Simulation summary

| Formula | Space group | System | Method | Remark | Result |
|---|---|---|---|---|---|
| KGdZnTe3 | Cmcm | - | r²SCAN+rVV10 | - | energy separation to the next valence band of the same spin 0.02 eV |
| hexagonal CuO$_2$Sn | P6$_3$/mmc | - | DFT-PBEsol | - | heat of formation -0.6 eV atom⁻¹ |
| orthorhombic Ag$_2$Se$_3$Sn | Cmc2$_1$ | - | r²SCAN+SOC | - | energy separation of the spin-split valence bands 41 meV; valence-band spin-splitting constant 1.6 eV Å; spin-splitting energy ΔE (CB) 7 meV; conduction-band spin-splitting constant α 0.70 eV Å |
| tetragonal LaLi$_2$O$_7$Ta$_2$ | I4/mmm | - | DFT (r2SCAN) | - | bulk modulus 115 GPa |
| triclinic Co$_3$Fe | P$\bar{1}$ | - | r²SCAN+SOC | - | magnetocrystalline anisotropy constant 0.18 MJ/m³; magneto-crystalline anisotropy energy E$_{MCA}$ 0.012 meV per magnetic atom; anisotropy field 0.20 T; magnetic hardness parameter κ 0.21; upper limit of the energy product 323 kJ/m³; spin magnetisation 2.22 T |
| tetragonal GeHf$_2$ | I4/mcm | +0.5% uniaxial strain along [001] | hybrid DFT (HSE06) | - | V/N 19 Å³ per atom |
| cubic Hf$_3$NZr | Pm$\bar{3}$m | - | DFT (r2SCAN) | - | density of states at the Fermi level 0.81 per eV per atom |
| rhombohedral magnesium cyanamide | R$\bar{3}$m | - | DFT (r2SCAN) | - | average volume of magnesium atoms by Bader partitioning 5.0 Å³; average volume of carbon atoms by Bader partitioning 6.0 Å³; average volume of nitrogen atoms by Bader partitioning 16.2 Å³ |
| Na2Mn2OSe2 | I4/mmm | - | DFT (r2SCAN) | - | heat of formation -1.4 eV atom⁻¹ |
| orthorhombic Ca$_2$MgPd$_2$ | Immm | +2.4% biaxial strain in the (001) plane, other dimensions held | DFT (r2SCAN) | without LO-TO splitting | highest Γ-point phonon frequency 246 cm-1 |
| monoclinic BrCl$_4$KV | C2/m | - | r²SCAN+U+rVV10 | - | electron band mass 7.20 m0 |
| ZnScNb2N5 | P2/m | - | r²SCAN+rVV10 | - | magnetization M 0.0 μ_B/atom |
| tetragonal IrRh$_2$Zn | I$\bar{4}$m2 | neutral $\mathrm{Va_{Rh}}$ center (site 2 of 2), 32-atom cell | hybrid DFT (HSE06) | doubtful: the average over energy may be far from the value at the Fermi level itself, and can even change the other way | electronic density of states near the Fermi level (within about 0.4 eV) 0.640 states/eV per atom |
| HgIn4P4S | R3m | - | r²SCAN+rVV10 and r²SCAN | - | frequency of the strongest IR mode 304 cm-1; IR intensity of the most intense mode 1537 km/mol; infrared intensity sum 3974 km/mol; highest longitudinal-optic (LO) polar mode frequency 342 cm-1 |
| AgLa2GeSe5 | #36 | - | r²SCAN+rVV10 | - | average volume of silver atoms by Bader partitioning 19.6 Å³; average volume of lanthanum atoms by Bader partitioning 22.0 Å³; average volume of germanium atoms by Bader partitioning 15.9 Å³; average volume of selenium atoms by Bader partitioning 29.0 Å³ |
| tetragonal Cu$_5$SiZn$_2$ | I4/mmm | - | DFT (r2SCAN) | - | Zn-site V$_{zz}$ -0.08 ×10²¹ V/m²; EFG asymmetry parameter η at the Zn site 0.00; Zn NQCC (absolute value) 0.247 MHz; highest zero-field quadrupole resonance frequency of the Zn nuclei 0.074 MHz; Si-site V$_{zz}$ 0.55 ×10²¹ V/m²; EFG asymmetry parameter η at the Si site 0.00 |
| monoclinic lithium holmium tetraphosphate | C2/c | at 600 K | DFT (r2SCAN) | - | lattice component of thermal conductivity (κ$_l$) 1.7 W/m-K; lattice thermal conductivity without isotope scattering 1.7 W/m-K; lattice thermal conductivity at a crystallite size of 100 nm 1.5 W/m-K; lattice thermal diffusivity α$_L$ 0.60 mm²/s; volumetric heat capacity at constant volume 2.88 MJ/(m³ K); heat-capacity-weighted anharmonic linewidth (% of frequency) 3.9 |
| tetragonal Li$_2$O$_4$PbSr | I$\bar{4}$2m | - | DFT (r2SCAN) | - | average partial charge on lithium by Bader partitioning 0.89 e; average partial charge on strontium by Bader partitioning 1.60 e; average partial charge on lead by Bader partitioning 1.89 e; average partial charge on oxygen by Bader partitioning -1.32 e |
| orthorhombic BaO$_5$Sm$_2$Zn | Pnma | - | DFT (r2SCAN) | without LO-TO splitting | highest Γ-point phonon frequency 586 cm-1 |
| GeBiTe2Se | C2 | +0.5% biaxial strain in the (001) plane | rVV10 | - | lowest optical phonon frequency at Γ (imaginary shown as negative) 19.46 cm-1 |
| cubic Al$_2$MoNi | Fm$\bar{3}$m | +2% biaxial strain in the (001) plane | EAM (force field) | - | lowest optical phonon frequency at Γ (imaginary shown as negative) 163.0 cm-1 |
| monoclinic Cu$_2$In$_2$S$_5$Zn | Cm | $\mathrm{Cr_{Zn}}$ center, in the growth that favours it most | r²SCAN with HSE06 band edges | - | midgap formation energy 1.03 eV |
| tetragonal AgCCa$_2$Ni | P4/mmm | - | hybrid DFT (HSE06) | - | electronic density of states near the Fermi level (within about 0.4 eV) 0.299 states/eV per atom |
| ThAgSn | P63/mmc | - | DFT (r2SCAN) | - | ε′(633 nm) 3.2; imaginary part of the dielectric function at 633 nm 22 |